Crystal; Symmetry; Theory; Remark; Result
Ca3CrN3; P63/m; r2SCAN meta-GGA; -; "unit cell volume (14 atoms) 227.5 Å³; volume per atom 16.25 Å³"
ZrTaRu2; P4/mmm; SCAN+rVV10; -; unit cell volume (4 atoms) 65.32 Å³
La3Fe2Si2Se; I4/mmm; r2SCAN meta-GGA; -; "unit cell volume 376.8 Å³; number of formula units Z 2; volume per atom 23.55 Å³"
Fe3Se4; Fd-3m; DFT (PBEsol); not the ground state; "unit cell volume 940.0 Å³; number of atoms in the cell 56"